compound & symmetry & system & method & remark & result \\
\hline
stannite Cu2HgGeTe4 & I-42m & temperature: 300, mass of: Hg, mass: 65.4 & Boltzmann equation in r2SCAN+rVV10, with Hg's mass set to 65.4 & without scattering by electrons & κ_L along b at room temperature (r2SCAN, phonon BTE, modified mass for one element) 4.79 W/mK; κ_L along c at room temperature (r2SCAN BTE, mass of one atomic species changed) 3.64 W/mK \\
tetragonal MnAl₃ & P4₂/mnm & - & DFT (r2SCAN) & - & average volume per atom 16.0 A^3/atom \\
Co5Ge & C2/m & - & r2SCAN+DMFT at 600 K with a fixed double counting & - & relative DMFT spectral weight of the magnetic ions at the poorer gap edge (taken as 0 for no gap or a gap set by a wide band) 0.00 % \\
monoclinic HfAs₈O₁₈ & C2/c & nitrogen dopant on an oxygen site (NO), site 8f at 0.05 0.46 0.15 & hybrid DFT (HSE06) & - & trap level E_t − E_v (+/0) 1.41 eV; trap depth E_c − E_t (+/0) 3.73 eV; trap level E_t − E_v (0/-) 1.62 eV; trap depth E_c − E_t (0/-) 3.52 eV \\
monoclinic Cd₂ZnTe₃ & Cc & - & r2SCAN+rVV10 and r2SCAN & - & k²_max (thickness-shear mode) 0.2 %; maximum e_31,f 0.07 C/m2; largest energy harvesting figure of merit e_31,f²/ε 0 GPa \\
orthorhombic Cs₂HfS₃ & Cmcm & - & r2SCAN + spin-orbit coupling & - & spin-orbit-induced spin splitting in the valence band 0.00 meV; valence-band spin-splitting coefficient α 0.00 eV Å; CB spin splitting 0.00 meV; linear spin-splitting coefficient of the conduction band 0.00 eV Å \\
tetragonal VNi₅Cu₂ & I4/mmm & - & MACE-MPA-0 (machine-learned potential) & - & G_Hill 91.67 GPa; E_VRH 235.4 GPa; elastic stiffness constant C11 261.7 GPa; elastic stiffness constant C12 151.1 GPa; elastic stiffness constant C13 138.2 GPa; elastic stiffness constant C33 258.6 GPa \\
trigonal AgSb₄Se₇ & P3̄m1 & - & r2SCAN+rVV10 & - & density of states at the Fermi level with spin-orbit coupling 0.30 per eV per atom \\